{"compound": "BaAu₂Si", "space_group": "P6₃/mmc", "method": "HISS", "cell volume [Å³]": 198.6, "number of formula units Z": 2}